Ca4Ag3Au (space group P4/mmm) by DFT-r2SCAN -> silver 4d occupation number per atom 9.9, barycentre of the filled part of the Ag 4d band referenced to the Fermi energy -5.06 eV, gold 5d occupation number per atom 9.9, barycentre of the filled part of the Au 5d band referenced to the Fermi energy -4.76 eV
orthorhombic IrRh3 (space group Cmmm, orthorhombic) by DFT-r2SCAN -> rhodium 4d occupation number per atom 8.1, barycentre of the filled part of the Rh 4d band referenced to the Fermi energy -3.24 eV, iridium 5d occupation number per atom 7.8, barycentre of the filled part of the Ir 5d band referenced to the Fermi energy -3.65 eV